Calculated properties

- tetragonal Mn$_{2}$GaAlGe$_{2}$ (space group P4mm): GGA-PBEsol unit cell volume (6 atoms) 87.07 Å³, volume per atom 14.51 Å³